Simulation summary

r2SCAN + SOC predicts that PbAl₁₂O₁₉ (P6₃/mmc) has a band gap E_g including spin-orbit coupling (r2SCAN) of 4.46 eV. r2SCAN + SOC gives NaHS₃ (P2₁) a band gap E_g including spin-orbit coupling (r2SCAN) of 1.96 eV.